Calculated properties

Crystal; Symmetry; Method; Result
cubic strontium fluoride; #225; DFT (PBE); unit-cell volume (12 atoms) 201.5 Å³
tetragonal ScHf₂InN; #123; r2SCAN meta-GGA; "cell volume V 87.90 Å³; number of formula units Z 1"
eitelite Na₂Mg(CO₃)₂; -; MS2; "unit cell volume (hexagonal axes) 341.6 Å³; number of atoms in the cell 33; volume per atom 10.35 Å³"
rhombohedral CaHfN₂; #166; r2SCAN meta-GGA; "volume of the conventional unit cell (hexagonal axes) 155.9 Å³; number of atoms in the cell 12"
α-Ga₄GeO₈; -; r2SCAN meta-GGA; conventional cell volume (26 atoms) 283.7 Å³
rhombohedral InFeO₃; #167; DFT (PBEsol); "cell volume V (hexagonal axes) 305.5 Å³; number of formula units Z 6"
monoclinic CuNi₄O₅; #12; r2SCAN+U; volume of the unit cell (Z = 2) 185.6 Å³
Cd3HgS4; R-3m; SevenNet-l3i5 (machine-learned potential); "volume of the unit cell (hexagonal axes) 506.5 Å³; number of atoms in the cell 24"
orthorhombic HfGeSi; #22; DFT (PBEsol); "volume of the conventional unit cell 394.9 Å³; number of atoms in the cell 24; volume per atom 16.45 Å³"
cubic NaSrTiRuO₆; #216; r2SCAN meta-GGA; unit cell volume (40 atoms) 463.6 Å³
monoclinic Ba₂O₅I; #5; HSE06 hybrid DFT; unit cell volume (16 atoms) 337.8 Å³
tetragonal Pd₂Ag₅Cd; #139; DFT (PBE); unit cell volume (Z = 2) 277.8 Å³